Computed values

ScIrRh6 (Fm-3m) by PET-MAD-S 1.6 (machine-learned potential) => lowest ω_opt(Γ) (< 0 if imaginary) 107.7 cm^-1
monoclinic Ca2Ge3O8 (C2/m) by Boltzmann equation in r²SCAN+rVV10 => fractional contribution of intermode tunnelling to κ_ph at T = 300 K from the phonon Boltzmann equation in r2SCAN 5.57 %, highest-to-lowest directional ratio of lattice thermal conductivity κ_l at 300 K obtained by solving the BTE with r2SCAN force constants 1.65, smallest principal value of the lattice thermal conductivity tensor at 300 K from r²SCAN with van der Waals interactions 6.87 W/m·K, r2SCAN BTE mode-averaged phonon linewidth normalized by frequency at 300 K 2.27 %, directionally averaged lattice thermal conductivity κ_L at 300 K from the r2SCAN phonon BTE 8.54 W/m·K
L12 Fe3Ge, double counting: fixed, kelvin: 600, wavelength: 300 by r²SCAN+DMFT at 600 K with a fixed double counting => DMFT-calculated reflectivity R at λ = 300 nm 47 %, optical absorption coefficient α at λ = 300 nm (DMFT) 105.3 per μm, DMFT optical spectral weight below 0.5 eV relative to band theory 58 %, DMFT-calculated solar-weighted absorptance of the optically smooth metal 39 %, DMFT luminous transmittance of a 10 nm thick metallic film 22 %
Si0.03125Ge0.96875/AlP0.5625Sb0.4375 on MgS0.9375Se0.0625(110) by HSE06 + spin-orbit coupling => valence band discontinuity ΔE_v (positive if higher in Si0.03125Ge0.96875) 0.751 eV, calculated E_g(Si0.03125Ge0.96875) 0.674 eV, calculated E_g(AlP0.5625Sb0.4375) 1.206 eV
monoclinic O6RuSr2Tb (P21/c), for T = 300 K by r2SCAN => ω at 50% κ_ph accumulation (100 nm grains) 68 cm^-1, ω at 90% κ_ph accumulation (100 nm grains) 197 cm^-1
tetragonal CdHf (P4/nmm) by r²SCAN+rVV10 => plasma frequency ω_p along a 4.86 eV, ħω_p,b 4.86 eV, intraband plasma frequency for c-axis polarisation 4.14 eV, ħω_p (largest principal component) 4.86 eV
tetragonal Au2CaO4 (I41/a), hydrogen interstitial defect by HSE06 (remark: further charges may be stable) => E(0/+) - E_VBM 2.32 eV, E_CBM - E(0/+) 1.03 eV
rhombohedral As4Ba2BrPr3 (R-3m) by HSE06 (remark: 4f levels left out) => calculated band gap 0.19 eV
trigonal At2Mn (P-3m1) by r²SCAN+rVV10 => VB1–VB2 splitting in the spin channel of the VBM 0.00 eV
β-Y2Si2O7 (C2/m), electrons by r²SCAN + spin-orbit coupling => Seebeck coefficient (1e+18 cm⁻³ doping, 900 K) -571 μV/K, Seebeck coefficient (1e+19 cm⁻³ doping, 900 K) -374 μV/K, Seebeck coefficient (1e+20 cm⁻³ doping, 900 K) -192 μV/K, Seebeck coefficient (1e+21 cm⁻³ doping, 900 K) -81 μV/K
tetragonal As4BeSn2Zn (I-4) by r2SCAN => shear elastic modulus 40.7 GPa, Young's modulus E 101 GPa, Poisson's ratio σ 0.24, ρ 5.35 g cm⁻³, incompressibility K 65.1 GPa, universal anisotropy 0.46
CsRb3Tl2F6 (C2/m) by r2SCAN => electron effective mass along b 0.62 m_e, effective mass of electrons at an angle of 9° to the normal of the ab plane 0.96 m_e, effective mass of electrons at an angle of 9° to the crystallographic a axis 1.9 m_e
ZrNF (Pmmn) by HSE06 with spin-orbit coupling where it matters, at 300 K => density of states effective mass of holes calculated with the HSE06 hybrid functional 1.72 m_e
tetragonal Cu2Sn2Th (P4/nmm) by r²SCAN+rVV10 => magnetic moment per atom 0.00 μ_B/atom
monoclinic AgIn5S8 (C2) by r²SCAN+rVV10 shifted to the HSE06 gap => calculated onset–gap separation (E_onset − E_gap) 0.18 eV, direct absorption edge (α = 10 μm⁻¹) 3.21 eV, direct absorption coefficient at 589 nm 2.4 per μm, ideal PCE at 0.5 μm absorber thickness (direct transitions only) 24.2 %
trigonal Ba3Ga2O8Zr (P-3m1) by r2SCAN => Ga-site V_zz -9.62 ×10²¹ V/m², gallium electric field gradient (EFG) asymmetry parameter 0.00, magnitude of the Ga quadrupole coupling constant 39.8 MHz, highest pure quadrupole resonance frequency of gallium 19.9 MHz, Zr-site V_zz -2.67 ×10²¹ V/m², zirconium electric field gradient (EFG) asymmetry parameter 0.00